Simulation summary

Re1 S4 V1 [R3m] by PBEsol+DMFT → Sommerfeld coefficient γ 18.816 mJ/(mol K²)
Y4PtSe3 [Cmmm] by r²SCAN → distance to the convex hull 29 meV/atom, E_coh per atom 5.58 eV per atom, DOS at E_F 0.51 per eV per atom, unrenormalized Sommerfeld coefficient γ_0 9.60 mJ/(mol K²), crystallographic density D_x 6.68 g/cm³, energy of formation including the spin-orbit interaction -1.863 eV per atom
Co2 Ni1 Ta1 [P4/mmm] by PBEsol+DMFT → Sommerfeld coefficient γ 21.596 mJ/(mol K²)
Ag3 Te2 [Ibam] by r²SCAN → distance to the convex hull 31 meV/atom, E_coh per atom 2.69 eV per atom, DOS at E_F 0.43 per eV per atom, unrenormalized Sommerfeld coefficient γ_0 5.05 mJ/(mol K²), crystallographic density D_x 7.98 g/cm³, energy of formation including the spin-orbit interaction -0.062 eV per atom
Ni3 S2 Se2 V1 [Cmm2] by r²SCAN → distance to the convex hull 21 meV/atom, E_coh per atom 4.32 eV per atom, DOS at E_F 0.34 per eV per atom, unrenormalized Sommerfeld coefficient γ_0 6.48 mJ/(mol K²), crystallographic density D_x 4.91 g/cm³
Fe1 Na3 S3 [P2_1/c] by r²SCAN → vibrational contribution to the entropy at 50 K 23.1 J/(mol K), vibrational contribution to the entropy at 100 K 76.3 J/(mol K), vibrational contribution to the entropy at 200 K 165.2 J/(mol K), vibrational contribution to the entropy at 298 K 227.5 J/(mol K), vibrational contribution to the entropy at 600 K 344.4 J/(mol K), vibrational contribution to the entropy at 1000 K 432.6 J/(mol K)
La3 N11 Si6 [P4bm] by first-order quasi-harmonic phonons in HSE06 (with r2SCAN's k-mesh correction) → mean linear thermal expansivity α_V/3 at 300 K from HSE06 3.1 10⁻⁶/K, mean α_L (HSE06, 300–1000 K) 4.4 10⁻⁶/K, mode-averaged Gruneisen parameter ⟨γ⟩ from HSE06 at T = 300 K 0.71, (∂P/∂T)_V at 300 K (HSE06) 1.47 MPa/K, Reuss bound on the bulk modulus at 300 K calculated with the HSE06 hybrid functional 159.5 GPa, HSE06 isobaric heat capacity at 300 K 314 J/(mol K)
Al2 Ta1 Ti3 [P-3m1] by r²SCAN → distance to the convex hull 5 meV/atom, E_coh per atom 5.21 eV per atom, DOS at E_F 1.05 per eV per atom, unrenormalized Sommerfeld coefficient γ_0 14.82 mJ/(mol K²), crystallographic density D_x 6.36 g/cm³, energy of formation including the spin-orbit interaction -0.343 eV per atom